First-principles data

Crystal & Space group & Theory & Result \\
\hline
La$_{2}$Si$_{3}$ & Imm2, No. 44 & DFT (r2SCAN) & resistivity at 300 K of a square wire 8 nm wide in r2SCAN, with any correction for spin-orbit coupling 95.3 μΩ cm; Drude lifetime of the electrons at 300 K in r2SCAN, with any correction for spin-orbit coupling 15.4 fs; phonon-limited resistivity at 77 K by Ziman's formula in r2SCAN, with any correction for spin-orbit coupling 14.37 μΩ cm; plasma energy in r2SCAN, with any correction for spin-orbit coupling 1.84 eV; rise of the phonon-limited resistivity with temperature at 300 K in r2SCAN, with any correction for spin-orbit coupling 0.367 % per K; ratio of the highest to the lowest resistivity by direction in r2SCAN, with any correction for spin-orbit coupling 3.74 \\
ScSe & P6$_{3}$/mmc, No. 194 & DFT (r2SCAN) & resistivity at 300 K of a square wire 8 nm wide in r2SCAN, with any correction for spin-orbit coupling 32.4 μΩ cm; Drude lifetime of the electrons at 300 K 11.1 fs; phonon-limited resistivity at 77 K by Ziman's formula in r2SCAN, with any correction for spin-orbit coupling 4.77 μΩ cm; plasma energy in r2SCAN 3.59 eV; rise of the phonon-limited resistivity with temperature at 300 K in r2SCAN, with any correction for spin-orbit coupling 0.369 % per K; ratio of the highest to the lowest resistivity by direction in r2SCAN, with any correction for spin-orbit coupling 1.94 \\